Computed values

Pt5Cu (P4/mmm)
functional: EAM (force field)
volume of the conventional unit cell: 85.89 Å³
number of atoms in the cell: 6
volume per atom: 14.31 Å³

Fe-Sn compound FeSn3 (No. 64)
functional: DFT (r2SCAN)
conventional cell volume (Z = 8): 730.9 Å³

Ir2Ag2AlAs (iridium silver aluminum arsenide) (No. 99)
functional: LAK
unit cell volume (Z = 1): 108.0 Å³
volume per atom: 17.99 Å³

Sm-Zn-Al compound Sm2ZnAl (No. 123)
functional: PET-OMat-S (machine-learned potential)
unit cell volume (4 atoms): 98.20 Å³
volume per atom: 24.55 Å³

Mn-Co-Ga compound MnCo2Ga3 (No. 123)
functional: SevenNet-0 (machine-learned potential)
remark: doubtful: it relaxed to a cell whose proportions differ from the given one's by over 8%
conventional cell volume (Z = 1): 74.49 Å³
volume per atom: 12.42 Å³

Tl2AgCuTe2 (thallium silver copper telluride) (No. 31)
functional: r2SCAN+rVV10
unit cell volume: 316.3 Å³
number of formula units Z: 2
volume per atom: 26.36 Å³

Mo-Pt-Ag compound Mo6PtAg (No. 200)
functional: DFT-PBEsol
unit cell volume: 122.7 Å³
number of formula units Z: 1

double perovskite LiBa2O6I
functional: SevenNet-l3i5 (machine-learned potential)
volume of the unit cell: 572.0 Å³
number of formula units Z: 4

Sc2ZrNiCu2Ga3 (Amm2)
functional: DFT-PBEsol
volume of the conventional unit cell (Z = 2): 280.1 Å³

Li2OsNbO6 (lithium osmium niobium oxide) (No. 34)
functional: DFT (r2SCAN)
unit cell volume (Z = 2): 216.4 Å³
volume per atom: 10.82 Å³

AgHg2BSe3S (Pmn21)
functional: hybrid DFT (HSE06)
conventional cell volume (16 atoms): 372.5 Å³
volume per atom: 23.28 Å³

Ag-Cd-Al compound Ag4Cd3Al (No. 123)
functional: DFT (r2SCAN)
unit-cell volume: 144.4 Å³
number of formula units Z: 1

Mg-Sc-Al compound MgSc2Al (No. 225)
functional: DFT (r2SCAN)
unit-cell volume (16 atoms): 332.4 Å³

Na2PtSe2 (sodium platinum selenide) (No. 36)
functional: DFT-PBEsol
volume of the unit cell: 445.8 Å³
number of atoms in the cell: 20

γ-AgI
functional: DFT (r2SCAN)
unit cell volume: 284.4 Å³
number of formula units Z: 4
volume per atom: 35.55 Å³

Mg8Pt4Pd2ZnIn (P2/m)
functional: PET-MAD-S 1.6 (machine-learned potential)
cell volume V (16 atoms): 260.8 Å³

Sc-Pd-Zn compound Sc4Pd2Zn5 (No. 10)
functional: DFT (r2SCAN)
cell volume: 197.3 Å³
number of formula units Z: 1

ZrTiVO6 (Pca21)
functional: r2SCAN+U
conventional cell volume (36 atoms): 375.5 Å³

2H-CuGaO2 (P63/mmc)
functional: CHGNet 0.3.0 (machine-learned potential)
unit cell volume: 91.02 Å³
number of atoms in the cell: 8

ZrTiNb2N4 (R3m)
functional: DFT-PBEsol
unit-cell volume (hexagonal axes): 252.2 Å³
number of formula units Z: 3
volume per atom: 10.51 Å³

BaBeGeO4 (No. 8)
functional: DFT (r2SCAN)
conventional cell volume: 202.5 Å³
number of formula units Z: 2

Ca2CdO3 (calcium cadmium oxide) (No. 164)
functional: r2SCAN+rVV10
volume of the conventional unit cell: 80.04 Å³
number of atoms in the cell: 6

KRuS3 (R-3m)
functional: MACE-MPA-0 (machine-learned potential)
cell volume V (hexagonal axes): 720.1 Å³
number of formula units Z: 6

AgSb2Se3Cl (No. 2)
functional: r2SCAN+rVV10
unit-cell volume (28 atoms): 692.2 Å³

Ag2SnTe2Se (No. 36)
functional: r2SCAN+rVV10
conventional cell volume: 745.7 Å³
number of atoms in the cell: 24

CsCl-type NiSi
functional: GFN1-xTB (tight binding)
cell volume: 26.07 Å³
number of formula units Z: 1

YTe3 (Cmcm)
functional: vdW-DF3-opt2
unit cell volume (16 atoms): 476.2 Å³
volume per atom: 29.76 Å³

Sn4Si4C5Ge3 (No. 6)
functional: DFT (r2SCAN)
volume of the conventional unit cell: 271.7 Å³
number of formula units Z: 1

ordered GaAs0.75P0.25 (No. 215)
functional: DFT-PBE
unit cell volume (8 atoms): 183.8 Å³

W3Te4 (tungsten telluride) (No. 176)
functional: DFT-PBEsol
unit cell volume (Z = 2): 324.8 Å³
volume per atom: 23.20 Å³

ordered Sn0.375Ge0.625 (No. 156)
functional: MS2
unit cell volume: 217.6 Å³
number of atoms in the cell: 8

Ca2BiRhO6 (calcium bismuth rhodium oxide) (No. 14)
functional: DFT (r2SCAN)
volume of the unit cell (20 atoms): 249.8 Å³
volume per atom: 12.49 Å³